Calculated properties

formula; symmetry; theory; remark; mixing enthalpy with respect to Fm-3m RbCl and Fm-3m AgCl [meV/atom]
cubic Ag3RbCl4; No. 221; PET-OMAD-S (machine-learned potential); doubtful: the cell and its end members may not have kept one structure; 139.8